First-principles data

monoclinic CdZn2AsI3 (space group Pm, monoclinic) by r2SCAN+rVV10 → electron band mass 0.17 m0
monoclinic C2H5O3Re (space group P21/c, monoclinic), external pressure of 1.5 GPa by SCAN (remark: doubtful) → electron band mass 5.49 m0
KMnCrSe3 (space group P21/m) by r2SCAN meta-GGA → electron band mass 6.90 m0
monoclinic C6H3Cl2NO2 (space group P21/m, monoclinic), external pressure of 6 GPa by AM05 → electron band mass 1.80 m0